crystal & space group & functional & total magnetic moment [μB/formula unit] \\
\hline
BaTiB₂O₆ & Cm, no. 8 & r2SCAN & 0.00 \\